DFT results

r2SCAN+rVV10 run on InSe5Sn4 (space group Immm, orthorhombic), 119Sn Mössbauer spectroscopy finished: average isomer shift relative to CaSnO3 or SnO2 = 3.65 mm/s
DFT-r2SCAN run on Ba2Rh4InSn3 (space group P-4m2), 119Sn Mössbauer spectrum finished: average isomer shift relative to CaSnO3 or SnO2 = 1.82 mm/s
DFT-r2SCAN run on Ag3InSn4Sr2 (space group P-4m2, tetragonal), 119Sn Mössbauer spectroscopy finished: average isomer shift relative to CaSnO3 or SnO2 = 2.04 mm/s
DFT-r2SCAN run on GaInO5Sn (space group P2/m, monoclinic), 119Sn Mössbauer spectroscopy finished: average isomer shift relative to CaSnO3 or SnO2 = 0.10 mm/s
r2SCAN+rVV10 run on Br8Ga2Sn3 (space group C2/m, monoclinic), 119Sn Mössbauer spectroscopy finished: average isomer shift relative to CaSnO3 or SnO2 = 4.04 mm/s
DFT-r2SCAN run on AuBaSn2 (space group Cmcm, orthorhombic), 119Sn Mössbauer spectroscopy finished: average isomer shift relative to CaSnO3 or SnO2 = 2.12 mm/s
DFT-r2SCAN run on Ba3Bi2Sn9 (space group Immm, orthorhombic), 119Sn Mössbauer spectroscopy finished: average isomer shift relative to CaSnO3 or SnO2 = 2.58 mm/s
DFT-r2SCAN run on Y6Fe2Sn (space group Immm), 119Sn Mössbauer spectrum finished: average isomer shift relative to CaSnO3 or SnO2 = 1.77 mm/s
DFT-r2SCAN run on NbNi2ScSn2 (space group Pmn21, orthorhombic), 119Sn Mössbauer spectroscopy finished: average isomer shift relative to CaSnO3 or SnO2 = 1.53 mm/s
DFT-r2SCAN run on Ga2Sc6Sn (space group Immm, orthorhombic), 119Sn Mössbauer spectroscopy finished: average isomer shift relative to CaSnO3 or SnO2 = 1.71 mm/s
r2SCAN+rVV10 run on As3SeSn4 (space group C2/m, monoclinic), 119Sn Mössbauer spectroscopy finished: average isomer shift relative to CaSnO3 or SnO2 = 2.76 mm/s
DFT-r2SCAN run on Sr2Rh4Sn3Sb (space group P-4m2), 119Sn Mössbauer spectrum finished: average isomer shift relative to CaSnO3 or SnO2 = 1.74 mm/s
r2SCAN+rVV10 run on Sn4SrTe5 (space group Immm, orthorhombic), 119Sn Mössbauer spectroscopy finished: average isomer shift relative to CaSnO3 or SnO2 = 3.59 mm/s
DFT-r2SCAN run on Ca5InSn4 (space group P4/mmm, tetragonal), 119Sn Mössbauer spectroscopy finished: average isomer shift relative to CaSnO3 or SnO2 = 2.18 mm/s
DFT-r2SCAN run on Ag3Ca2InSn4 (space group P-4m2, tetragonal), 119Sn Mössbauer spectroscopy finished: average isomer shift relative to CaSnO3 or SnO2 = 2.01 mm/s
r2SCAN+rVV10 run on K2Sn3Cl8 (space group C2/m), 119Sn Mössbauer spectrum finished: average isomer shift relative to CaSnO3 or SnO2 = 4.21 mm/s
r2SCAN+rVV10 run on CdSn2F6 (space group P-1), 119Sn Mössbauer spectrum finished: average isomer shift relative to CaSnO3 or SnO2 = 3.22 mm/s
DFT-r2SCAN run on AuSn5 (space group Cmmm), 119Sn Mössbauer spectrum finished: average isomer shift relative to CaSnO3 or SnO2 = 2.87 mm/s